First-principles data

Pt5Zn2Si (space group Pbam) by DFT (r2SCAN) → width of hyperbolic range 0.00 eV, mean interband ε2 from 800 to 2500 nm 51
Hg3MgSe4 (space group R3m) by DFT-LDA → calculated band gap 0.00 eV
GeMoO4(100) surface (space group I4_1md) by DFT (r2SCAN) → surface energy 1.07 J/m²
Ba4AgAu (space group C2/c) by r2SCAN+rVV10 → energy above hull 57 meV/atom, cohesive energy 2.94 eV/atom, density 4.84 g/cm³, formation energy with spin-orbit coupling -0.286 eV/atom
Li4ScF7 (space group P-1) by DFT (r2SCAN) → energy of formation -3.44 eV per atom
Cu3Sc2(SeO3)6 (space group P2_1/c) by DFT (r2SCAN) → net moment 0.00 μB per atom
La3Ag2Al7 (space group R-3m), neutral V_{Al} (6-fold site), 48-atom cell, from the pure elements by r2SCAN+D4 → defect formation energy 2.19 eV
LaIrCuGa5 (space group Imm2) by DFT (r2SCAN) → mean Bader basin volume (La) 22.6 Å³, mean Bader basin volume (Ir) 23.3 Å³, mean Bader basin volume (Cu) 15.6 Å³, mean Bader basin volume (Ga) 16.4 Å³
Cs2PaSI5 (space group I4mm) by r2SCAN+rVV10 → electron density of states mass 26 m_e, effective density of conduction states at 300 K 3.4e+21 per cm³, distance to the next conduction band 0.08 eV, hole mass 1.4 m_e, hole density of states mass 4.2 m_e, effective density of valence states at 300 K 2.2e+20 per cm³
RbF (100) (Fm-3m)/CaZrO3 (010) (Pnma) interface by r2SCAN+rVV10 → work of separation 1.50 J/m², shortest distance across 2.26 Å, interface dipole -2.43 eV
Ca2RuIn (space group C2/m) by DFT (r2SCAN) → energy of formation -0.27 eV per atom
TmAgMo2O8 (space group P2/c) by DFT (r2SCAN) → energy of formation -2.32 eV per atom
FeNi2Te4 (space group C2/m) by DFT (PBEsol) → density 8.454 g/cm³, mean distance to the nearest neighbour 2.549 Å, lattice constant a 12.25 Å, lattice constant b 3.870 Å, lattice constant c 6.593 Å, β of the conventional cell 120.7 °
Ga2AlSb3 (space group I-4m2), (116) surface, ending in Ga2AlSb3 over Ga2AlSb3, from the bulk band edges by hybrid DFT (HSE06) → surface ionization energy 4.93 eV
Pt (001) coating on AlN (10−10) (wurtzite type) by r2SCAN+rVV10 → spacing 2.01 Å
CaY6ThC10(001) surface (space group Pm) by RPBE → adsorption energy of N by RPBE -1.06 eV